r²SCAN predicts that monoclinic Ag2MgF8 in P21/c (at T = 300 K) has a median group speed of heat-carrying modes in the direction of poorest heat conduction of 1.2 km/s and a median relaxation time τ of the heat carriers in the most thermally resistive direction of 5.5 ps. r2SCAN+rVV10 predicts that trigonal Sc2S3 in P-3m1 (at T = 600 K) has a median group speed of heat-carrying modes in the direction of poorest heat conduction of 2.7 km/s and a median relaxation time τ of the heat carriers in the most thermally resistive direction of 33 ps. r2SCAN+rVV10 gives matlockite-type BiOI (at T = 300 K) a median speed of heat-carrying phonons along the highest-κ direction of 1.5 km/s and a median phonon lifetime (heat-carrying modes, κ_max direction) of 10 ps. r²SCAN gives tetragonal ErBi2O4Br in P4/mmm (at T = 300 K) a median speed of heat-carrying phonons along the highest-κ direction of 1.9 km/s and a median phonon lifetime (heat-carrying modes, κ_max direction) of 15 ps.